Simulation summary

We ran r²SCAN on the Ba-In-Sn compound Ba2InSn3 [Cm] and found that its elastic constant (C11) is 54.2 GPa, its elastic constant (C12) is 33.5 GPa, its elastic constant (C13) is 12.3 GPa, its elastic constant (C22) is 77.8 GPa, its elastic constant (C23) is 8.3 GPa and its elastic constant (C33) is 89.3 GPa.
When the neutral V_Ti defect in yttrium titanium silicide YTiSi [P4/nmm] (Ti-rich conditions) is calculated with r²SCAN, the formation energy is 2.7 eV.
We ran r²SCAN+rVV10 with HSE06 band edges on a film of hcp Er (10-11) on hexagonal SrCuAs (0001), coincidence cell 2 (remark: this method failed a lab check: a barrier's change between two metals on one substrate; 4f levels left out) and found that its electron barrier is 0.716 eV and its hole barrier is -0.192 eV.
We ran r²SCAN+rVV10 on amorphous Sb53Te47 (remark: a learned potential made the glass; its conductivities tend to be high) and found that its Cahill-Pohl minimum thermal conductivity at 300 K is 0.24 W/(m K), its Cahill-Pohl minimum thermal conductivity at high temperature is 0.24 W/(m K), its longitudinal speed of sound is 2.24 km/s and its transverse speed of sound is 1.23 km/s.
We ran r²SCAN on CaFe2O4-type BaGd2O4 and found that its mean phonon frequency (Ba) is 109 cm-1, its mean phonon frequency (Gd) is 137 cm-1 and its mean phonon frequency (O) is 342 cm-1.
We ran r²SCAN on the gadolinium copper oxide GdCu2O4 [C2/c] (absolute temperature 300 K) and found that its frequency below which heat is carried (50%) is 62 cm-1 and its frequency below which heat is carried (90%) is 145 cm-1.
When N on S's site in LiTlS [P4/nmm] (in the growth that favours it most) is calculated with r²SCAN+rVV10 with HSE06 band edges, the formation energy with Fermi level at valence band top (charge +3) is 2.34 eV, the formation energy with Fermi level at valence band top (charge +2) is 2.78 eV, the formation energy with Fermi level at valence band top (charge 0) is 3.81 eV and the formation energy with Fermi level at valence band top (charge -1) is 4.68 eV.
When the La-Sc-Hf-Ir compound LaScHfIr2 [I-4m2] is calculated with r²SCAN, the interband ε2 (3 eV) is 16 and the interband ε2 (5 eV) is 11.
When the scandium titanium phosphide ScTiP [P4/nmm] is calculated with r²SCAN, the magnetisation is 0.10 T and the spin polarisation at Fermi level is -12 %.
When the 2D heterostructure MoSeTe/InSe is calculated with r²SCAN+rVV10, the binding energy is 14.1 meV/Å², the spacing is 3.75 Å and the interface dipole is -0.0780 eV.
When the silver chromium fluoride AgCrF4 [Cmmm] is calculated with r²SCAN+U, the mean spins with what they induce (Cr) is 3 μB.
When the titanium vanadium carbide Ti4VC5 [C2/m] is calculated with isotropic Eliashberg theory in r²SCAN, the superconducting temperature by isotropic Eliashberg theory in r2SCAN, with any correction for spin-orbit coupling is 0.7 K.
When the cadmium mercury zinc telluride CdHg2ZnTe4 [P-4m2] ((110) in-plane biaxial strain of +2%) is calculated with PBEsol+D3, the energy relative to the unstrained cell is 3.130 meV/atom and the mean in-plane stress, positive in tension is 0.786 GPa.
When the U2N2Se(0001) surface [P-3m1] (terminated by a half layer of Se over U) is calculated with r²SCAN, the work function is 4.8 eV.
We ran HSE06 on MgCd3S3Se [P3m1] (at 3 gigapascals) and found that its change in volume is -4.702 %.
We ran r²SCAN on AcTc2O8I [P-3m1] and found that its distance to the next valence band is 0.00 eV.
When Ag4C4N4Te3S [Pm] is calculated with TASK, the onset of strong absorption (10 per μm) is 3.689 eV, the reflectance at 589 nm is 13.32 %, the refractive index at 589 nm is 2.150, the refractive index at 193 nm is 1.516 and the extinction coefficient at 193 nm is 1.089.
We ran r²SCAN on Nb5O12F [Pmma] and found that its field gradient Vzz (F) is 11.4 ×10²¹ V/m² and its field gradient's asymmetry (F) is 0.49.
When the Ba-Ni-Ga compound BaNi2Ga [R-3m] is calculated with r²SCAN, the plasma frequency is 3.70 eV, the rms Fermi velocity is 4.83 ×10⁵ m/s, the resistivity times mean free path is 19.0 ×10⁻¹⁶ Ω m², the lowest plasma frequency is 1.79 eV, the highest plasma frequency is 4.35 eV and the resistivity times mean free path along best axis is 14.2 ×10⁻¹⁶ Ω m².
We ran r²SCAN on CaZnGa6 [P4/mmm] and found that its lowest optical phonon at the zone centre (negative if imaginary) is -62.68 cm⁻¹.
We ran r²SCAN with HSE06 band edges on Y5Sn3 on a ZnO (0001) substrate (remark: this method failed its lab check) and found that its electron barrier is -1.06 eV and its hole barrier is 3.56 eV.
When disodium trisilicate (Na2Si3O7) [C2/c] is calculated with r²SCAN, the electron mass (at 9° from c) is 0.44 m_e, the electron mass (at 9° from the normal to the bc plane) is 0.46 m_e and the electron mass (along b) is 0.47 m_e.
We ran r²SCAN+U with independent particles and r²SCAN+U's gap, where absorption reaches 1 per μm on the manganese iron titanium oxide MnFe2TiO6 [R3] (remark: by direct transitions alone, 0.05 eV above the indirect gap) and found that its photon energy at which absorption reaches 1 per μm is 1.45 eV.
We ran r²SCAN+rVV10 on 1T-cobalt diselenide and found that its electrons per atom (filled shells, Co 3d) is 7.7, its band centre from the Fermi level (filled shells, Co 3d) is -1.71 eV, its electrons per atom (filled shells, Se 4p) is 4.3 and its band centre from the Fermi level (filled shells, Se 4p) is -3.46 eV.